First-principles data

At the r²SCAN level, RhAg2 (space group I4/mmm) shows a c-axis Drude plasma frequency of 5.477 eV, a directionally averaged resistivity–mean free path product of 8.685 10⁻¹⁶ Ω m², a resistivity–mean free path product in the basal plane of 7.194 10⁻¹⁶ Ω m² and a ρ × λ parallel to the c axis of 14.84 10⁻¹⁶ Ω m².